Calculated properties

tetragonal Cs2RbMn2Cl7 (No. 139) was studied in r2SCAN+U+rVV10, where its in-plane electron effective mass m*ab equals 1.3 m0 and its electron effective mass me* along the c direction equals 28 m0.
Within DFT-r2SCAN, hexagonal Fr3Rh2H9 (No. 194) is found to have a Vzz at the Rh nucleus of -5.81 ×10²¹ V/m² and a ηQ(Rh) of 0.00.
Within DFT-r2SCAN, monoclinic MnPtPaO6 (No. 15) is found to have a Bader partial charge averaged over Mn sites of 1.86 e, a Bader partial charge averaged over Pt sites of 1.55 e, a Bader partial charge averaged over Pa sites of 2.94 e and a Bader partial charge averaged over O sites of -1.06 e.
monoclinic ordered Rb0.5Na0.5SbS2 (No. 5) was studied in DFT-PBEsol, where its lowest zone-center optical phonon frequency (negative if imaginary) equals 41.04 cm-1, its ⟨ε∞⟩ equals 6.173 and its isotropically averaged refractive index n(λ → ∞) equals 2.485.
LaPd2Al (R-3m) was studied in TM, where its N(E) within ~0.2 eV of EF equals 0.562 states/eV per atom and its Fermi velocity averaged over the Fermi surface equals 5.248 10⁵ m/s.
trigonal WMo2Te2Se2S2 (No. 156) was studied in r2SCAN+rVV10, where its L* equals 69, its a* equals -1, its CIELAB yellow-blue coordinate b* equals -2 and its C*ab equals 3.
Within DFT-r2SCAN, monoclinic Ag2Cr2SbS6 (No. 12) (300 K) is found to have a median mean free path (MFP) of heat-conducting phonons of 26 nm, a thermal-conductivity-weighted median phonon group velocity of 2.7 km/s and a median phonon lifetime (heat-carrying modes) of 10 ps.
Within r2SCAN+rVV10, La12Co5Ir (C2/m) is found to have a lanthanum 5d density of states at the Fermi energy per eV per lanthanum atom of 1.03, a lanthanum 4f density of states at the Fermi energy per eV per lanthanum atom of 0.085, a cobalt 3d density of states at the Fermi energy per eV per cobalt atom of 0.26 and an iridium 5d density of states at the Fermi energy per eV per iridium atom of 0.15.
monoclinic FeGaF5 (No. 12) was studied in r2SCAN+U, where its magnetic ordering temperature in the mean-field approximation equals 7.3 K and its TCW equals -10 K.
Within DFT-r2SCAN, orthorhombic CuNiCoS4 (No. 74) is found to have a copper 3d density of states at the Fermi energy per eV per copper atom of 0.27, a nickel 3d density of states at the Fermi energy per eV per nickel atom of 0.42, a cobalt 3d density of states at the Fermi energy per eV per cobalt atom of 0.12 and a sulfur 3p density of states at the Fermi energy per eV per sulfur atom of 0.31.
Within DFT-r2SCAN, CsLiSeO3·2H2O (Cm) is found to have an energy above the convex hull of 0.0 meV atom⁻¹, an energy of cohesion of 3.72 eV/atom and a density of 3.15 g/cm³.
Within DFT-r2SCAN, rhombohedral AlC2N (No. 166) is found to have a density of 2.61 g/cm³, an energy relative to competing phases of 1253 meV atom⁻¹, an energy of cohesion of 5.47 eV/atom and an electronic density of states at the Fermi level N(EF) of 0.21 per eV per atom.